First-principles data

1. SnSi2O6 [No. 21], P2 order with 67% unlike pairs: DFT-r2SCAN ΔEf -2.47 eV/atom
2. MnGeSe4 [C2/m]: MS0 (remark: doubtful: it includes the strain energy of another functional's geometry) ΔEf -0.36 eV/atom
3. W5Si3-type Cr5Si3: revPBE ΔEf -0.28 eV/atom; vs expt.: formation enthalpy -270 kJ/mol
4. Ba2Cr5S10 [P-1]: DFT-r2SCAN ΔEf -1.35 eV/atom
5. LaMnSi2 [No. 63]: DFT-r2SCAN ΔEf -0.66 eV/atom
6. NbCo6Ti5 [No. 65]: DFT-r2SCAN (remark: doubtful) ΔEf -0.37 eV/atom
7. In2GaSb3 [No. 44]: DFT-r2SCAN ΔEf -0.23 eV/atom
8. Tl3Ho3PaS8 [No. 166]: r2SCAN+rVV10 ΔEf -1.75 eV/atom